First-principles data

pyrochlore-type La<sub>2</sub>Zr<sub>2</sub>O<sub>7</sub>
functional: hybrid DFT (HSE06)
theoretical direct band gap: 5.65 eV
theoretical E<sub>g</sub> (with SOC): 5.62 eV
ρ: 6.06 g/cm^3
decomposition energy ΔE<sub>d</sub> (compound minus competing phases): -54 meV per atom
experiment: density 6.0941 g/cm³ (pyrochlore, ceramic, theoretical density from XRD cell, X-ray lattice parameter)

monoclinic NaPb<sub>2</sub>BiSe<sub>4</sub> (P2/m, #10)
functional: hybrid DFT (HSE06)
theoretical direct band gap: 0.48 eV
theoretical E<sub>g</sub> (with SOC): 0.07 eV
theoretical minimum vertical band gap in the presence of SOC: 0.47 eV

CaSc2Se4 (Cmcm)
functional: hybrid DFT (HSE06)
theoretical direct band gap: 1.86 eV
theoretical E<sub>g</sub> (with SOC): 1.24 eV

triclinic C<sub>3</sub>H<sub>11</sub>MnNO<sub>8</sub>P<sub>2</sub> (P-1, #2)
functional: hybrid DFT (HSE06)
theoretical direct band gap: 5.54 eV

tetragonal Cs<sub>3</sub>BeBr<sub>5</sub> (I4/mcm, #140)
functional: r²SCAN+rVV10
theoretical direct band gap: 5.22 eV

pyrochlore Sc<sub>2</sub>Si<sub>2</sub>O<sub>7</sub>
functional: hybrid DFT (HSE06)
theoretical direct band gap: 5.75 eV

rhombohedral Sr<sub>4</sub>Al<sub>2</sub>Sb<sub>2</sub>Se<sub>3</sub> (R-3m, #166)
functional: hybrid DFT (HSE06)
theoretical direct band gap: 1.68 eV
theoretical E<sub>g</sub> (with SOC): 1.09 eV

pyrochlore Pb<sub>2</sub>Ir<sub>2</sub>O<sub>7</sub>
functional: hybrid DFT (HSE06)
theoretical direct band gap: 0.79 eV
theoretical E<sub>g</sub> (with SOC): 0.37 eV
theoretical minimum vertical band gap in the presence of SOC: 0.60 eV

orthorhombic C<sub>5</sub>H<sub>5</sub>NO<sub>4</sub>S (P2<sub>1</sub>2<sub>1</sub>2<sub>1</sub>, #19)
functional: r²SCAN+rVV10
theoretical direct band gap: 4.19 eV

KAlVBr6 (P-31c)
functional: hybrid DFT (HSE06)
theoretical direct band gap: 3.64 eV

HgGe3Si4As2 (C2)
functional: r²SCAN+rVV10
theoretical direct band gap: 1.09 eV

KAuNpS3 (Cmcm)
functional: hybrid DFT (HSE06)
theoretical direct band gap: 2.03 eV

cubic Er<sub>2</sub>MgS<sub>4</sub> (Fd-3m, #227)
functional: DFT (r2SCAN)
remark: 4f levels left out
theoretical direct band gap: 2.31 eV

triclinic Zn<sub>7</sub>Mo<sub>6</sub>O<sub>24</sub> (P-1, #2)
functional: r²SCAN+U
theoretical direct band gap: 1.37 eV

monoclinic MnB<sub>12</sub>H<sub>12</sub> (C2/m, #12)
functional: hybrid DFT (HSE06)
theoretical direct band gap: 4.98 eV

cubic Ni<sub>2</sub>GeO<sub>4</sub> (Fd-3m, #227)
functional: hybrid DFT (HSE06)
theoretical direct band gap: 3.91 eV

cubic CsUO<sub>3</sub> (Pm-3m, #221)
functional: hybrid DFT (HSE06)
theoretical direct band gap: 3.73 eV

trigonal Np<sub>2</sub>N<sub>2</sub>Se (P-3m1, #164)
functional: DFT (r2SCAN)
theoretical direct band gap: 0.62 eV
theoretical E<sub>g</sub> (with SOC): 0.46 eV

orthorhombic BaMnSbSe<sub>4</sub> (Pnnm, #58)
functional: DFT (r2SCAN)
theoretical direct band gap: 1.19 eV

monoclinic RbPuBr<sub>5</sub> (C2/c, #15)
functional: hybrid DFT (HSE06)
theoretical direct band gap: 1.96 eV

orthorhombic BaBiO(BO<sub>3</sub>) (Pna2<sub>1</sub>, #33)
functional: hybrid DFT (HSE06)
theoretical direct band gap: 5.20 eV
theoretical E<sub>g</sub> (with SOC): 4.36 eV

monoclinic Si<sub>11</sub>C<sub>13</sub> (Cm, #8)
functional: hybrid DFT (HSE06)
theoretical direct band gap: 1.81 eV
ρ: 3.20 g/cm^3
decomposition energy ΔE<sub>d</sub> (compound minus competing phases): 128 meV per atom

monoclinic Pb<sub>2</sub>Ti<sub>3</sub>O<sub>8</sub> (C2/m, #12)
functional: hybrid DFT (HSE06)
theoretical direct band gap: 3.00 eV
theoretical E<sub>g</sub> (with SOC): 2.72 eV
theoretical minimum vertical band gap in the presence of SOC: 2.96 eV

LiU2O6 (Pnn2)
functional: r²SCAN+U
theoretical direct band gap: 1.53 eV
theoretical E<sub>g</sub> (with SOC): 1.18 eV